Pd₄Ca₂GeAs (Pmn2₁) / DFT-PBEsol / unit cell volume: 288.0 Å³ / number of formula units Z: 2
PtGd (Pnma) / PET-OMat (a learned potential that was trained on PBE), at its own relaxed structure and not DFT's / unit cell volume (8 atoms): 184.6 Å³
RuCuO₄ (Cmmm) / DFT-r2SCAN / unit cell volume (12 atoms): 120.7 Å³ / volume per atom: 10.06 Å³
La2CoPtGe4 (Amm2) / DFT-PBEsol / unit cell volume: 313.9 Å³ / number of atoms in the cell: 16
Cu₂PdMg₄ (R3̄m) / DFT-PBEsol / unit cell volume (hexagonal axes): 357.0 Å³ / number of formula units Z: 3 / volume per atom: 17.00 Å³
Ga₂ZnNi₅ (Cmmm) / DFT-r2SCAN / unit cell volume: 182.1 Å³ / number of formula units Z: 2
Bi₃Ni₄Sb (P6̄m2) / DFT-PBEsol / unit cell volume (8 atoms): 147.0 Å³
cubic perovskite cesium tin chloride / DFT-PBEsol / unit cell volume: 168.6 Å³ / number of atoms in the cell: 5
Ru₂Ta (Cmmm) / PET-OMat-S (machine-learned potential) / unit cell volume: 183.0 Å³ / number of atoms in the cell: 12 / volume per atom: 15.25 Å³
PdSc₂Ge (Fm3̄m) / DFT-r2SCAN / unit cell volume (16 atoms): 292.5 Å³
bismuth phosphate (I4₁/amd) / DFT-HSE06 / unit cell volume: 313.1 Å³ / number of formula units Z: 4
C₄N₆ (Cmce) / r²SCAN+rVV10 / unit cell volume (Z = 4): 532.8 Å³
Ag2CrTi2S6 (C2/m) / DFT-r2SCAN / unit cell volume: 423.5 Å³ / number of atoms in the cell: 22
rock-salt ScBi (Fm-3m) / r²SCAN+SOC / unit cell volume: 216.0 Å³ / number of atoms in the cell: 8
caesium sesquioxide (P1) / DFT-r2SCAN / unit cell volume: 466.4 Å³ / number of formula units Z: 2 / volume per atom: 23.32 Å³
cobalt metaborate (C2/c) / r²SCAN+U / unit cell volume (Z = 4): 220.6 Å³